Q: What does PBEsol+DMFT give for HfPtNi4 (F-43m) (+3.38% shear strain between [001] and [110])?
A: The largest lasting moment of a d shell in the paramagnet is 0.146 μB, the largest instantaneous moment of a d shell is 1.029 μB and the mass enhancement of the quasiparticles is 1.537.

Task: estimate the HSE06 result for Ni_{i} in rhombohedral BaO3Ti (R3m) (remark: further charges may be stable).
Answer: emission width at 300 K (hole capture at charge +1) 0.80 eV